* dysprosium aluminate perovskite, holes: hybrid DFT (HSE06) S (900 K, doping 1e+18 cm⁻³) 849 uV/K, S (900 K, doping 1e+19 cm⁻³) 651 uV/K, S (900 K, doping 1e+20 cm⁻³) 453 uV/K, S (900 K, doping 1e+21 cm⁻³) 259 uV/K